DFT results

* B₂Ir₂Rh in P2₁/m: r²SCAN theoretical band gap with SOC 0.00 eV
* a-Si₃₄.₄Al₆.₁O₂₂.₆N₃₆.₉: r2SCAN+rVV10 (remark: a learned potential made the glass) gravimetric density 2.802 g cm⁻³, Young's modulus E 173.709 GPa, mean cation coordination number 4.017, mean bond distance 1.726 Å, formation energy per atom -1.726 eV per atom
* Ca3Zn4In2 in C2/m: r²SCAN ⟨q_Bader⟩(Ca) 1.36 e, ⟨q_Bader⟩(Zn) -0.61 e, ⟨q_Bader⟩(In) -0.82 e
* Ca₂N₂NiRh in Pmmm: r²SCAN bulk modulus 117 GPa
* Hf6CrRu5 in Immm: r²SCAN volume 16.9 Å³/atom
* Sr8N4S in F-43m, at 300 K: r2SCAN+rVV10 frequency at 50% cumulative lattice thermal conductivity for 100 nm grains 43 cm-1, frequency at 90% cumulative lattice thermal conductivity for 100 nm grains 138 cm-1
* K3LuSi3O9 in Pmn21: r²SCAN Si–O nearest-neighbor distance 1.60 Å, Lu–O nearest-neighbor distance 2.15 Å, K–O nearest-neighbor distance 2.63 Å
* Cu₃F₂S in Imm2: r²SCAN ⟨q_Bader⟩(Cu) 0.79 e, ⟨q_Bader⟩(S) -0.79 e, ⟨q_Bader⟩(F) -0.79 e
* α-IrV in Cmmm, -0.5% uniaxial strain along [100]: PBEsol min. optical phonon freq. at Γ (imag. as negative) 122.2 cm-1
* amorphous antimony-tellurium-selenium (27 at.% Sb, 50 at.% Te and 23 at.% Se): r2SCAN with HSE06's shift (remark: a learned potential made the glass; this method failed a lab check: Tauc gap, between like materials) theoretical Tauc band gap 0.736 eV
* AlCrPd₁₄ in P4/mmm: r²SCAN Pd–Al nearest-neighbor distance 2.71 Å, Cr–Pd nearest-neighbor distance 2.72 Å, nearest-neighbour spacing d(Pd–Pd) 2.72 Å
* C₂SbSiZr₄ in P-6m2: r²SCAN elastic constant C11 213 GPa, elastic constant C12 108 GPa, elastic constant C13 114 GPa, elastic constant C33 258 GPa, elastic constant C44 111 GPa
* CuKS₄Tb₂ (001) in Cmcm, S termination above Tb, from the bulk band edges: HSE06 (remark: 4f levels left out) E_vac − E_VBM 5.70 eV
* SrAu2O4 in I41/a: r2SCAN0 static ε_r 8.8
* CaCl₈Co₂K in P-1: r2SCAN+U+rVV10 ΔE to next VB (same spin) 0.10 eV, E_VBM − E_VBM(opposite spin) 0.25 eV
* amorphous Fe87Zr13: r²SCAN (remark: a learned potential made the glass) harmonic c_V at 500 K 0.402 kJ/(kg K), harmonic c_V at 600 K 0.405 kJ/(kg K)